formula; symmetry; functional; result
BaScAgS2Se; Cmcm; MACE-MPA-0 (machine-learned potential); "unit-cell volume 584.7 Å³; number of atoms in the cell 24"
Cd2Cu2PAs; P-6m2, #187; PET-MAD-S 1.6 (machine-learned potential); "conventional cell volume 105.5 Å³; number of formula units Z 1"
Cu3Au4; C2/m, #12; DFT-r2SCAN; unit cell volume (Z = 2) 215.2 Å³
alpha-titanium; P6_3/mmc, #194; r2SCAN, at 300 K with vibrations; "unit cell volume 34.88 Å³; number of atoms in the cell 2; volume per atom 17.44 Å³"